Simulation summary

We ran DFT (r2SCAN) on monoclinic MgRh5 in Cm, monoclinic and found that its formation enthalpy is -0.12 eV atom⁻¹.
We ran DFT-LDA on monoclinic ordered Ba0.5Ca0.5Se0.25S0.25Te0.5 in Pm, monoclinic (1 + 1 superlattice) (remark: doubtful: it includes the strain energy of another functional's geometry) and found that its formation enthalpy is -2.02 eV atom⁻¹.
When rhombohedral CuZrF6 in R-3, rhombohedral is calculated with rev-vdW-DF2, the formation enthalpy is -2.96 eV atom⁻¹.
We ran DFT (r2SCAN) on monoclinic LaGaTiO5 in C2/c, monoclinic and found that its formation enthalpy is -3.12 eV atom⁻¹.
We ran DFT (r2SCAN) on orthorhombic Li4SrAl in Cmcm, orthorhombic and found that its formation enthalpy is -0.02 eV atom⁻¹.
When orthorhombic BaSrCuP2 in Cmc21, orthorhombic is calculated with DFT-LDA (remark: doubtful: it relaxed to a cell whose proportions differ from the given one's by over 8%), the formation enthalpy is -0.85 eV atom⁻¹.
We ran DFT (r2SCAN) on monoclinic CsTaN2O8 in C2/m, monoclinic and found that its formation enthalpy is -1.01 eV atom⁻¹.
When monoclinic Mn3Pd4 in C2/m, monoclinic is calculated with DFT-LDA (remark: not the ground state; doubtful: it includes the strain energy of another functional's geometry), the formation enthalpy is 0.23 eV atom⁻¹.
We ran DFT (PBEsol) on Pd3PtPb4 in Pm and found that its formation enthalpy is -0.23 eV atom⁻¹.
We ran DFT (r2SCAN) on orthorhombic SrAuInGa2 in Imm2, orthorhombic and found that its formation enthalpy is -0.57 eV atom⁻¹.
When orthorhombic Ti3Ru in Immm, orthorhombic is calculated with hybrid DFT (HSE06) (remark: doubtful: it includes the strain energy of another functional's geometry), the formation enthalpy is -0.50 eV atom⁻¹.
We ran DFT (r2SCAN) on tetragonal Ba3Lu2O7 in I4/mmm, tetragonal and found that its formation enthalpy is -3.00 eV atom⁻¹.